- Pd5PtCu4 (space group P4/mmm, No. 123): r2SCAN meta-GGA N_4d(EF) of Pd in states/(eV·Pd atom) 0.80, N_5d(EF) of Pt in states/(eV·Pt atom) 1.63, N_3d(EF) of Cu in states/(eV·Cu atom) 0.29
- SrTiGe3 (space group P63/mmc, No. 194): r2SCAN meta-GGA N_4d(EF) of Sr in states/(eV·Sr atom) 0.13, N_3d(EF) of Ti in states/(eV·Ti atom) 1.18, N_4s(EF) of Ge in states/(eV·Ge atom) 0.008, N_4p(EF) of Ge in states/(eV·Ge atom) 0.29
- Zr6FeAg2 (space group P-62m, No. 189): r2SCAN meta-GGA N_4d(EF) of Zr in states/(eV·Zr atom) 1.05, N_3d(EF) of Fe in states/(eV·Fe atom) 0.69, N_4d(EF) of Ag in states/(eV·Ag atom) 0.097
- Hf2Mn2Al (space group P4/mbm, No. 127): r2SCAN meta-GGA N_5d(EF) of Hf in states/(eV·Hf atom) 0.74, N_3d(EF) of Mn in states/(eV·Mn atom) 0.45, N_3p(EF) of Al in states/(eV·Al atom) 0.29
- BaN2 (barium diazenide) (space group I4/mmm, No. 139): r2SCAN meta-GGA N_5d(EF) of Ba in states/(eV·Ba atom) 0.022, N_2p(EF) of N in states/(eV·N atom) 0.11
- Pd9Sn2Te (space group P4/mmm, No. 123): r2SCAN meta-GGA N_4d(EF) of Pd in states/(eV·Pd atom) 0.29, N_5s(EF) of Sn in states/(eV·Sn atom) 0.041, N_5p(EF) of Sn in states/(eV·Sn atom) 0.23, N_5s(EF) of Te in states/(eV·Te atom) 0.047, N_5p(EF) of Te in states/(eV·Te atom) 0.90
- Co2RuIr2 (space group P-3m1, No. 164): r2SCAN meta-GGA N_3d(EF) of Co in states/(eV·Co atom) 0.63, N_4d(EF) of Ru in states/(eV·Ru atom) 1.09, N_5d(EF) of Ir in states/(eV·Ir atom) 0.72
- Y6SiSe5 (space group C2/m, No. 12): r2SCAN meta-GGA N_4d(EF) of Y in states/(eV·Y atom) 0.67, N_3p(EF) of Si in states/(eV·Si atom) 0.073, N_4p(EF) of Se in states/(eV·Se atom) 0.067
- Sr2Rh3AgSb4 (space group P-4m2, No. 115): r2SCAN meta-GGA N_4d(EF) of Sr in states/(eV·Sr atom) 0.36, N_4d(EF) of Rh in states/(eV·Rh atom) 0.65, N_4d(EF) of Ag in states/(eV·Ag atom) 0.092, N_5s(EF) of Sb in states/(eV·Sb atom) 0.047, N_5p(EF) of Sb in states/(eV·Sb atom) 0.42
- LaCu2Al (space group R-3m, No. 166): r2SCAN meta-GGA N_5d(EF) of La in states/(eV·La atom) 1.35, N_4f(EF) of La in states/(eV·La atom) 0.088, N_3d(EF) of Cu in states/(eV·Cu atom) 0.10, N_3p(EF) of Al in states/(eV·Al atom) 0.69
- BaYPdSe3 (space group Pnma, No. 62): r2SCAN+rVV10 N_5d(EF) of Ba in states/(eV·Ba atom) 0.040, N_4d(EF) of Y in states/(eV·Y atom) 0.055, N_4d(EF) of Pd in states/(eV·Pd atom) 0.52, N_4p(EF) of Se in states/(eV·Se atom) 0.17
- Ta4Nb3 (space group R-3m, No. 166): r2SCAN meta-GGA N_5d(EF) of Ta in states/(eV·Ta atom) 1.08, N_4d(EF) of Nb in states/(eV·Nb atom) 1.02
- La4Ge2As (space group I-42d, No. 122): r2SCAN meta-GGA N_5d(EF) of La in states/(eV·La atom) 1.25, N_4f(EF) of La in states/(eV·La atom) 0.10, N_4s(EF) of Ge in states/(eV·Ge atom) 0.009, N_4p(EF) of Ge in states/(eV·Ge atom) 0.14, N_4s(EF) of As in states/(eV·As atom) 0.010, N_4p(EF) of As in states/(eV·As atom) 0.087
- Ti3NiRh2GaAl2 (space group Amm2, No. 38): r2SCAN meta-GGA N_3d(EF) of Ti in states/(eV·Ti atom) 0.32, N_3d(EF) of Ni in states/(eV·Ni atom) 0.24, N_4d(EF) of Rh in states/(eV·Rh atom) 0.085, N_4s(EF) of Ga in states/(eV·Ga atom) 0.007, N_4p(EF) of Ga in states/(eV·Ga atom) 0.13, N_3p(EF) of Al in states/(eV·Al atom) 0.13
- Cu4SiP10 (space group R3m): r2SCAN meta-GGA N_3d(EF) of Cu in states/(eV·Cu atom) 0.032, N_3p(EF) of Si in states/(eV·Si atom) 0.020, N_3p(EF) of P in states/(eV·P atom) 0.030
- RaCrN2 (space group Cmce, No. 64): r2SCAN meta-GGA N_6d(EF) of Ra in states/(eV·Ra atom) 0.053, N_3d(EF) of Cr in states/(eV·Cr atom) 0.43, N_2p(EF) of N in states/(eV·N atom) 0.070